Computed values

We ran r2SCAN on Cs2Ca(CO3)2 [R-3m] and found that its electron density of states mass is 1.8 m_e, its effective density of conduction states at 300 K is 6.1e+19 per cm³, its distance to the next conduction band is 0.12 eV, its hole mass is 3.5 m_e, its hole density of states mass is 5.0 m_e and its effective density of valence states at 300 K is 2.8e+20 per cm³.

We ran r2SCAN on Y₂CaH₈ [Immm, no. 71] and found that its electron density of states mass is 1.3 m_e, its effective density of conduction states at 300 K is 3.9e+19 per cm³, its distance to the next conduction band is 1.98 eV, its hole mass is 0.22 m_e, its hole density of states mass is 0.41 m_e and its effective density of valence states at 300 K is 6.5e+18 per cm³.

We ran r2SCAN+rVV10 on C₂H₈Br₂Si₂ [Pbca, no. 61] and found that its electron density of states mass is 1.7 m_e, its effective density of conduction states at 300 K is 5.8e+19 per cm³, its distance to the next conduction band is 0.00 eV, its hole mass is 4.5 m_e, its hole density of states mass is 8.2 m_e and its effective density of valence states at 300 K is 5.9e+20 per cm³.

We ran r2SCAN on ScYGeO₅ [C2/c, no. 15] and found that its electron density of states mass is 0.48 m_e, its effective density of conduction states at 300 K is 8.5e+18 per cm³, its distance to the next conduction band is 0.51 eV, its hole mass is 1.8 m_e, its hole density of states mass is 2.1 m_e and its effective density of valence states at 300 K is 7.6e+19 per cm³.

We ran r2SCAN on Ba₂Te₃O₁₀ [C2/m, no. 12] and found that its electron density of states mass is 1.4 m_e, its effective density of conduction states at 300 K is 4.2e+19 per cm³, its distance to the next conduction band is 0.88 eV, its hole mass is 0.94 m_e, its hole density of states mass is 1.5 m_e and its effective density of valence states at 300 K is 4.7e+19 per cm³.

We ran r2SCAN on Cs3Au2F [Cmcm] and found that its electron density of states mass is 1.9 m_e, its effective density of conduction states at 300 K is 6.4e+19 per cm³, its distance to the next conduction band is 0.00 eV, its hole mass is 1.3 m_e, its hole density of states mass is 2.0 m_e and its effective density of valence states at 300 K is 7.3e+19 per cm³.

We ran r2SCAN+rVV10 on AgTlNaCl₃ [P2₁/m, no. 11] and found that its electron density of states mass is 0.90 m_e, its effective density of conduction states at 300 K is 2.1e+19 per cm³, its distance to the next conduction band is 1.40 eV, its hole mass is 2.0 m_e, its hole density of states mass is 3.4 m_e and its effective density of valence states at 300 K is 1.6e+20 per cm³.

When Tl2PaNp2Se6 [C2/m] is calculated with r2SCAN+rVV10, the electron density of states mass is 5.6 m_e, the effective density of conduction states at 300 K is 3.3e+20 per cm³, the distance to the next conduction band of its spin is 0.01 eV, the hole density of states mass is 15 m_e, the effective density of valence states at 300 K is 1.4e+21 per cm³ and the distance to the next valence band of its spin is 0.57 eV.